Computed values

Compound & Space group & Case & Method & Remark & Result \\
\hline
TbH$_{2}$Br & R$\bar{3}$m, no. 166 & - & r²SCAN+rVV10 & - & mean on site force constant (Tb) 190 N/m; mean on site force constant (H) 65 N/m; mean on site force constant (Br) 83 N/m \\
Ge$_{4}$SSe$_{2}$Te & R3m, no. 160 & - & PBEsol & doubtful: it relaxed to a cell whose proportions differ from the given one's by over 8% & volume 22.2 Å³/atom \\
Ti$_{3}$MnFe$_{2}$N & F$\bar{4}$3m, no. 216 & - & r²SCAN & - & energy of formation -0.70 eV/atom \\
MnCoNi$_{2}$ & I4/mmm, no. 139 & (100) facet, thickness t = 3.5 Å & HSE06 & - & net moment 1.99 μB/atom \\
K2MnSe2 & Ibam & - & r²SCAN+rVV10 & - & isochoric specific heat at 298 K 0.413 J/(g K) \\
EuYIn$_{2}$ & P4/mmm, no. 123 & - & r²SCAN & - & states at the Fermi level per eV per atom of its element (Eu 5d) 0.64; states at the Fermi level per eV per atom of its element (Eu 4f) 0.41; states at the Fermi level per eV per atom of its element (Y 4d) 0.98; states at the Fermi level per eV per atom of its element (In 5s) 0.040; states at the Fermi level per eV per atom of its element (In 5p) 0.34 \\
CrMnRu$_{2}$ & Amm2, no. 38 & - & r²SCAN & - & mean Bader basin volume (Cr) 10.6 Å³; mean Bader basin volume (Mn) 11.0 Å³; mean Bader basin volume (Ru) 15.9 Å³ \\
NbSnS$_{2}$Se$_{2}$ & P$\bar{3}$m1, no. 164 & antimony incorporated on the tin sublattice, 1 out of 4 & r²SCAN+SOC & - & density of states within about 0.4 eV of the Fermi level 0.371 states/eV per atom \\
SrCa3Ag8 & R3m & - & r²SCAN & - & absorption of a small sphere in water (400 to 700 nm) 59 μm²/μm³; absorption of a small sphere in water (700 to 1350 nm) 2.2 μm²/μm³ \\
TaCo$_{2}$Al$_{5}$ & I4/mmm, no. 139 & - & r²SCAN & - & volume 13.5 Å³/atom \\
Ag$_{5}$ZnAl$_{6}$ & C2/m, no. 12 & - & r²SCAN & - & interband ε2 (3 eV) 12; interband ε2 (5 eV) 3.1 \\
CaAuP & P6$_{3}$/mmc, no. 194 & - & r²SCAN & - & colour CIELAB (L*) 74; colour CIELAB (a*) -1; colour CIELAB (b*) 5; colour CIELAB (C*) 5 \\